Simulation summary

With PBEsol, we obtain for monoclinic HfSnSe2Te2 (space group C2/m) a volume of the unit cell of 335.6 Å³, a number of formula units Z of 2 and a volume per atom of 27.97 Å³.
Calculations on orthorhombic BiRuO4 (space group Cmcm) with r2SCAN yield a volume of the unit cell of 311.3 Å³ and a number of formula units Z of 4.
Calculations on orthorhombic Ca4NSbTe (space group Cmcm) with PET-OMAD-S (machine-learned potential) yield a volume of the unit cell of 707.9 Å³ and a number of formula units Z of 4.
Calculations on orthorhombic ErBiW2O9 (space group Pnma) with r2SCAN0 yield a volume of the unit cell (Z = 4) of 694.2 Å³.
With r2SCAN, we obtain for triclinic InAu2Bi (space group P1) a volume of the unit cell (Z = 1) of 91.90 Å³.
Calculations on orthorhombic BaInSb (space group Cmc21) with PET-OMat-S+D3(BJ) (machine-learned potential) yield a volume of the unit cell (Z = 4) of 445.9 Å³.
With MACE-MPA-0 (machine-learned potential), we obtain for monoclinic Ta3WC4 (space group P2/m) a volume of the unit cell (Z = 1) of 87.91 Å³ and a volume per atom of 10.99 Å³.
With LDA, we obtain for orthorhombic In2AlAsSb2 (space group Imm2) a volume of the unit cell (12 atoms) of 355.4 Å³ and a volume per atom of 29.62 Å³.
With r2SCAN, we obtain for rhombohedral Sc3InN4 (space group R-3m) a volume of the unit cell (hexagonal axes) of 280.6 Å³ and a number of formula units Z of 3.
Calculations on orthorhombic Mg3Mn2Te5 (space group Imm2) with r2SCAN yield a volume of the unit cell of 658.2 Å³ and a number of formula units Z of 2.
Calculations on tetragonal CsRb3S2 (space group P-4m2) with r2SCAN yield a volume of the unit cell (6 atoms) of 244.9 Å³ and a volume per atom of 40.82 Å³.
With PET-MAD-S 1.6 (machine-learned potential), we obtain for Zr2InAl (space group P4/mmm) a volume of the unit cell of 82.27 Å³ and a number of formula units Z of 1.
Calculations on orthorhombic Pb2ZrSnO6 (space group Pmm2) with r2SCAN yield a volume of the unit cell (Z = 1) of 141.8 Å³.
With optB88-vdW, we obtain for orthorhombic RbCd3ZnPAs2 (space group Pmm2) a volume of the unit cell of 203.5 Å³ and a number of formula units Z of 1.
With PET-OMat-S (machine-learned potential), we obtain for Ta5WRu4 (space group P4/mmm) a volume of the unit cell of 161.9 Å³ and a number of formula units Z of 1.
Calculations on hexagonal Ti6BP2 (space group P-62m) with PET-OMat-S (machine-learned potential) yield a volume of the unit cell of 126.6 Å³, a number of formula units Z of 1 and a volume per atom of 14.07 Å³.
With AM05, we obtain for trigonal TaNbN (space group P3m1) a volume of the unit cell of 39.86 Å³ and a number of atoms in the cell of 3.
With PBE, we obtain for rhombohedral SrPbTiSnO6 (space group R3m) a volume of the unit cell (hexagonal axes) of 396.1 Å³, a number of formula units Z of 3 and a volume per atom of 13.20 Å³.
Calculations on triclinic SnMoSe5 (space group P1) with r2SCAN+rVV10 yield a volume of the unit cell of 739.5 Å³ and a number of formula units Z of 4.
With MACE-MPA-0 (machine-learned potential), we obtain for MgTbPb (space group F-43m) a volume of the unit cell (Z = 4) of 346.6 Å³ and a volume per atom of 28.88 Å³.
Calculations on triclinic PtInI7 (space group P-1) with r2SCAN+rVV10 yield a volume of the unit cell of 706.5 Å³ and a number of formula units Z of 2.
Calculations on monoclinic Nb4Ni5Si3 (space group P21/m) with r2SCAN yield a volume of the unit cell (24 atoms) of 310.3 Å³.
Calculations on tetragonal SrCa4As2Te (space group I4/mcm) with PBE yield a volume of the unit cell (Z = 4) of 964.5 Å³ and a volume per atom of 30.14 Å³.
Calculations on orthorhombic Ti2TaRu3 (space group Cmmm) with PET-OMAD-S (machine-learned potential) yield a volume of the unit cell of 350.7 Å³ and a number of atoms in the cell of 24.
With r2SCAN, we obtain for IrGa2Al (space group Cmcm) a volume of the unit cell of 254.7 Å³ and a number of formula units Z of 4.
With PET-OMat-S (machine-learned potential), we obtain for hexagonal NaCuSe (space group P63/mmc) a volume of the unit cell (6 atoms) of 123.1 Å³ and a volume per atom of 20.52 Å³.
With PET-OMAD-S (machine-learned potential), we obtain for rhombohedral Be4Zn4S5Se3 (space group R3m) a volume of the unit cell (hexagonal axes) of 852.1 Å³ and a number of formula units Z of 3.
Calculations on tetragonal Ti4FeAl5 (space group P4/mmm) with PBEsol yield a volume of the unit cell of 149.3 Å³ and a number of formula units Z of 1.
Calculations on FeB-type LaSi (space group Pnma) with PBE yield a volume of the unit cell of 205.4 Å³ and a number of atoms in the cell of 8.
Calculations on orthorhombic PbTiO2Se (space group Pmm2) with SevenNet-l3i5 (machine-learned potential) yield a volume of the unit cell (Z = 1) of 92.88 Å³.
With PBEsol, we obtain for Pt2AuCu2Pd3 (space group C2/m) a volume of the unit cell (16 atoms) of 228.5 Å³.
Calculations on trigonal Sr3S2Se (space group P-3m1) with LDA yield a volume of the unit cell (6 atoms) of 160.1 Å³.